Computed values

According to r2SCAN+rVV10, As2Te2S [R-3m] has a layer electron affinity of 3.94 eV, a layer thickness between outermost nuclei of 6.39 Å, a layer strain when freed of -0.2 %, a layer spacing in the crystal of 9.71 Å and a shortest contact between layers of 4.03 Å.